Computed values

Crystal & Space group & Method & Result \\
\hline
Ag$_{2}$CdZn$_{3}$Ga$_{2}$S$_{8}$ & P1 & HSE06 & unit cell volume (16 atoms) 343.6 Å³; volume per atom 21.48 Å³ \\
Zn$_{2}$GeSiN$_{4}$ & P2$_{1}$ & PBEsol & unit cell volume (16 atoms) 172.6 Å³ \\
Zn2Hg2SeTe3 & Cm & Stillinger-Weber (force field) & unit cell volume 473.1 Å³; number of atoms in the cell 16 \\
LiCaVF6 & P312 & r2SCAN+U & unit cell volume (9 atoms) 111.5 Å³; volume per atom 12.39 Å³ \\
ordered ZnSe$_{0.25}$Te$_{0.75}$ & Cm & BEEF-vdW & unit cell volume 459.1 Å³; number of atoms in the cell 16 \\
Co$_{2}$NiAl$_{3}$ & Cmmm & r2SCAN & unit cell volume 138.7 Å³; number of atoms in the cell 12 \\
C$_{6}$H$_{3}$F$_{3}$ & C2/c & rVV10 & unit cell volume (48 atoms) 511.9 Å³ \\
ordered NiIn$_{1.5}$Al$_{0.5}$ & Cmmm & AM05 & unit cell volume 434.3 Å³; number of atoms in the cell 24 \\
Gd$_{2}$SiB & Amm2 & r2SCAN & unit cell volume (Z = 2) 157.4 Å³ \\
Ag2S & Cmcm & HSE06 & unit cell volume (12 atoms) 269.3 Å³ \\
CuMnN & P4/mmm & r2SCAN & unit cell volume (Z = 1) 31.59 Å³ \\
indium arsenate & Cmcm & r2SCAN+rVV10 & unit cell volume (24 atoms) 308.4 Å³ \\
SrCu$_{2}$GeS$_{4}$ & I$\bar{4}$2m & PBEsol & unit cell volume 317.3 Å³; number of formula units Z 2 \\
InGa$_{5}$P$_{6}$ & Cm & GFN1-xTB (tight binding) & unit cell volume 550.0 Å³; number of formula units Z 2 \\
rock-salt titanium carbide & - & MS-B86bl & unit cell volume 81.73 Å³; number of atoms in the cell 8 \\
Ba$_{3}$PbSe$_{4}$ & Pm$\bar{3}$m & LDA & unit cell volume (8 atoms) 261.4 Å³; volume per atom 32.67 Å³ \\